Calculated properties

CaIrNb (space group P4/nmm, No. 129); r2SCAN; imaginary part of the interband dielectric function at 3 eV: 8.4; imaginary part of the interband dielectric function at 5 eV: 12
HoRuGe (space group Pnma); r2SCAN; imaginary part of the interband dielectric function at 0.5 eV: 44; imaginary part of the interband dielectric function at 0.75 eV: 28; imaginary part of the interband dielectric function at 1 eV: 23; imaginary part of the interband dielectric function at 1.25 eV: 26; imaginary part of the interband dielectric function at 1.5 eV: 22; imaginary part of the interband dielectric function at 2 eV: 16
Al3NiZr (space group Pnma, No. 62); r2SCAN; imaginary part of the interband dielectric function at 3 eV: 17; imaginary part of the interband dielectric function at 5 eV: 12
CaLaO4Sr2 (space group P2/m, No. 10); r2SCAN; imaginary part of the interband dielectric function at 0.5 eV: 0.12; imaginary part of the interband dielectric function at 0.75 eV: 1.7; imaginary part of the interband dielectric function at 1 eV: 0.67; imaginary part of the interband dielectric function at 1.25 eV: 0.41; imaginary part of the interband dielectric function at 1.5 eV: 0.57; imaginary part of the interband dielectric function at 2 eV: 0.32
Ba2ZnOsO6 (space group Fm-3m); r2SCAN; imaginary part of the interband dielectric function at 0.5 eV: 1.6; imaginary part of the interband dielectric function at 0.75 eV: 0.15; imaginary part of the interband dielectric function at 1 eV: 0.00; imaginary part of the interband dielectric function at 1.25 eV: 0.00; imaginary part of the interband dielectric function at 1.5 eV: 0.00; imaginary part of the interband dielectric function at 2 eV: 0.27
C2SiZr4 (space group Cmcm, No. 63); r2SCAN; imaginary part of the interband dielectric function at 3 eV: 15; imaginary part of the interband dielectric function at 5 eV: 8.6
AgLi2Sn (space group F-43m, No. 216); r2SCAN; imaginary part of the interband dielectric function at 3 eV: 9.5; imaginary part of the interband dielectric function at 5 eV: 5.9
BiIrY (space group F-43m, No. 216); r²SCAN+rVV10; imaginary part of the interband dielectric function at 3 eV: 8.0; imaginary part of the interband dielectric function at 5 eV: 12
BiS4Sr2 (space group Pbam, No. 55); r²SCAN+rVV10; imaginary part of the interband dielectric function at 0.5 eV: 0.33; imaginary part of the interband dielectric function at 0.75 eV: 4.3; imaginary part of the interband dielectric function at 1 eV: 6.2; imaginary part of the interband dielectric function at 1.25 eV: 7.1; imaginary part of the interband dielectric function at 1.5 eV: 4.2; imaginary part of the interband dielectric function at 2 eV: 0.82
AuCaGa2 (space group Cmcm, No. 63); r2SCAN; imaginary part of the interband dielectric function at 0.5 eV: 20; imaginary part of the interband dielectric function at 0.75 eV: 36; imaginary part of the interband dielectric function at 1 eV: 32; imaginary part of the interband dielectric function at 1.25 eV: 30; imaginary part of the interband dielectric function at 1.5 eV: 24; imaginary part of the interband dielectric function at 2 eV: 19
Zn2Zr3 (space group P4/mmm, No. 123); r2SCAN; imaginary part of the interband dielectric function at 0.5 eV: 53; imaginary part of the interband dielectric function at 0.75 eV: 54; imaginary part of the interband dielectric function at 1 eV: 31; imaginary part of the interband dielectric function at 1.25 eV: 26; imaginary part of the interband dielectric function at 1.5 eV: 25; imaginary part of the interband dielectric function at 2 eV: 25
Ti4RhN2 (space group Cmcm); r2SCAN; imaginary part of the interband dielectric function at 3 eV: 14; imaginary part of the interband dielectric function at 5 eV: 10
InNb2Pd8 (space group C2/m, No. 12); r2SCAN; imaginary part of the interband dielectric function at 0.5 eV: 113; imaginary part of the interband dielectric function at 0.75 eV: 63; imaginary part of the interband dielectric function at 1 eV: 48; imaginary part of the interband dielectric function at 1.25 eV: 33; imaginary part of the interband dielectric function at 1.5 eV: 31; imaginary part of the interband dielectric function at 2 eV: 26
Ca2In2La2N (space group I41/amd, No. 141); r2SCAN; imaginary part of the interband dielectric function at 0.5 eV: 30; imaginary part of the interband dielectric function at 0.75 eV: 16; imaginary part of the interband dielectric function at 1 eV: 18; imaginary part of the interband dielectric function at 1.25 eV: 19; imaginary part of the interband dielectric function at 1.5 eV: 26; imaginary part of the interband dielectric function at 2 eV: 20
Ag5Al2 (space group C2/c, No. 15); r2SCAN; imaginary part of the interband dielectric function at 3 eV: 11; imaginary part of the interband dielectric function at 5 eV: 3.6
Mn5ScTa4 (space group P4/mmm, No. 123); r2SCAN; imaginary part of the interband dielectric function at 0.5 eV: 49; imaginary part of the interband dielectric function at 0.75 eV: 38; imaginary part of the interband dielectric function at 1 eV: 27; imaginary part of the interband dielectric function at 1.25 eV: 25; imaginary part of the interband dielectric function at 1.5 eV: 25; imaginary part of the interband dielectric function at 2 eV: 27